First-principles data

Task: estimate the LDA result for Sr3CdIrO6 [R-3c].
Answer: unit cell volume (hexagonal axes, Z = 6) 887.8 Å³ and volume per atom 13.45 Å³

Q: What does r2SCAN give for CaLi2InS4 [No. 121]?
A: The volume of the conventional unit cell is 337.9 Å³ and the number of atoms in the cell is 16.

Task: estimate the r²SCAN+U result for Cs3Mg3TaW3O16 [No. 161].
Answer: cell volume (hexagonal axes, Z = 6) 2856 Å³ and volume per atom 18.31 Å³

Q: What does r²SCAN+D3(BJ) give for bromine (Br) [No. 71]?
A: The cell volume V is 59.27 Å³ and the number of atoms in the cell is 2.

Task: estimate the PET-OMat-S (machine-learned potential) result for B2S2Te [I41md].
Answer: unit-cell volume 341.2 Å³, number of atoms in the cell 20 and volume per atom 17.06 Å³

Task: estimate the PBEsol result for Ti2Mo [No. 139].
Answer: unit-cell volume 95.46 Å³, number of formula units Z 2 and volume per atom 15.91 Å³

Q: What does r2SCAN give for cubic rubidium zinc fluoride?
A: The unit cell volume is 69.28 Å³ and the number of formula units Z is 1.

Q: What does r²SCAN+rVV10 give for Y2Ni4GaGe3 [P4mm]?
A: The unit cell volume (Z = 1) is 157.9 Å³.